DFT results

Formula	Symmetry	Case	Functional	Remark	Result
C4H14CaN2O7	P-1, no. 2	-	r2SCAN+rVV10	-	elastic constant (C11) 37.7 GPa; elastic constant (C12) 9.4 GPa; elastic constant (C13) 11.6 GPa; elastic constant (C22) 30.0 GPa; elastic constant (C23) 17.3 GPa; elastic constant (C33) 30.2 GPa
Na2BaCrO4	I-42m, no. 121	-	r2SCAN+U	-	field gradient Vzz (O) 4.00 ×10²¹ V/m²; field gradient's asymmetry (O) 0.37; quadrupole coupling size (O) 2.48 MHz; highest NQR line (O) 0.724 MHz
Cd2SiTe4	I-42m, no. 121	fixed Hg2SiTe4 cell	BLYP	-	calculated band gap 1.53 eV
CdO	I4/m, no. 87	-	DFT-HSE06	-	lowest optical phonon at the zone centre (negative if imaginary) 41.63 cm⁻¹
YNi2B2C	I4/mmm, no. 139	-	DFT-r2SCAN	-	compliances at 0 K (S11 + S12) 3.20 1/TPa; compliances at 0 K (S13) -1.52 1/TPa; compliances at 0 K (S33) 4.99 1/TPa
Sr2ScIr4Ge3	P-4m2, no. 115	-	DFT-r2SCAN	-	states at Fermi level with spin-orbit coupling 0.44 per eV per atom
C10H12CdO8	C2/c	-	r2SCAN+rVV10	-	elastic constant (C44) 16.0 GPa; elastic constant (C55) 6.2 GPa; elastic constant (C66) 8.8 GPa; elastic constant (C15) 0.4 GPa; elastic constant (C25) 2.4 GPa; elastic constant (C35) 1.5 GPa
CaAgO2	Cmmm, no. 65	-	DFT-r2SCAN	-	colour CIELAB (L*) 67; colour CIELAB (a*) 5; colour CIELAB (b*) 12; colour CIELAB (C*) 13
Cs2TlSb2Cl9	P-3m1, no. 164	-	r2SCAN+rVV10	-	field gradient Vzz (Sb) -4.47 ×10²¹ V/m²; field gradient's asymmetry (Sb) 0.00; quadrupole coupling size (Sb) 58.7 MHz; highest NQR line (Sb) 17.6 MHz
RbMgAcCl6	P-31c, no. 163	-	r2SCAN+rVV10	-	band centre from the valence band top (filled shells, Cl 3p) -0.87 eV
Ba2LaSbO6	R-3	electrons	r2SCAN + SOC	-	Seebeck coefficient at 900 K (doping 1e+18 per cm³) -704 μV/K; Seebeck coefficient at 900 K (doping 1e+19 per cm³) -506 μV/K; Seebeck coefficient at 900 K (doping 1e+20 per cm³) -310 μV/K; Seebeck coefficient at 900 K (doping 1e+21 per cm³) -130 μV/K
TiTaMo2	Cmcm, no. 63	(010) slab, 8.9 Å thick film	SOGGA	-	calculated band gap 0.00 eV
HfZnBi	I4/mmm	on the lattice of TiZnBi	DFT-HSE06	-	calculated band gap 0.00 eV
NbRh3In2	P4/mmm, no. 123	-	DFT-r2SCAN	-	formation energy -0.49 eV/atom
Ti3Ta2NbFe3Ru3	Cmm2, no. 35	-	DFT-PBEsol	-	formation energy -0.41 eV/atom
CsLuW2O8	P2/c, no. 13	-	DFT-r2SCAN	-	electron mass (at 4° from the normal to the ab plane) 3.2 m_e; electron mass (along b) 5.1 m_e; electron mass (at 4° from a) 12 m_e
Pt2Cu2Zn	R-3m, no. 166	-	WC	-	density of states within about 0.2 eV of the Fermi level 0.443 states/eV per atom
MgSe2	R-3m, no. 166	-	DFT-HSE06	-	calculated widest gap near the Fermi level 0.739 eV; calculated gap between filled and empty levels 0.739 eV
C8H7CuO2S	Pc, no. 7	n-type conduction	r2SCAN + SOC	The undoped crystal's own electrons and holes change the coefficient by 10 μV/K or more up to 10¹⁸ per cm³ at 900 K, and the second set's often at heavier doping and lower temperature too. Those values hang on the gap, and on giving electrons and holes the same relaxation time. r2SCAN usually makes a gap too narrow. HSE06 gives these bands a gap of 2.22 eV	Seebeck coefficient at 600 K (doping 1e+18 per cm³) -592 μV/K; Seebeck coefficient at 600 K (doping 1e+19 per cm³) -395 μV/K; Seebeck coefficient at 600 K (doping 1e+20 per cm³) -205 μV/K; Seebeck coefficient at 600 K (doping 1e+21 per cm³) -75 μV/K
Li3FeIn2O6	C2/m, no. 12	-	r2SCAN+U	-	bulk modulus 111 GPa
NbNOF6	P42cm, no. 101	-	the Bethe-Salpeter equation for an X-ray absorption spectrum (on r2SCAN's bands)	-	cross-section at the first peak of the O K edge by the Bethe-Salpeter equation 9.73 Mb
Bi3SbSe6	P21/m, no. 11	Bi-site vacancy, at (0.42, 0.25, 0.85) on a 2e lattice site	r2SCAN+rVV10 with HSE06 band edges	-	zero phonon line (electron capture at charge +3) 0.72 eV; classical barrier to nonradiative capture (electron capture at charge +3) 0.01 eV
MgCoSb	P4/nmm, no. 129	-	DFT-r2SCAN	-	states at Fermi level with spin-orbit coupling 0.45 per eV per atom
InP/In0.625Al0.375As0.5625P0.4375, coherently strained to (001)-oriented InP	-	-	HSE06 + SOC	-	electron barrier from the first layer into the second 0.238 eV; hole barrier from the first layer into the second -0.112 eV; calculated first layer's gap 1.384 eV; calculated second layer's gap 1.510 eV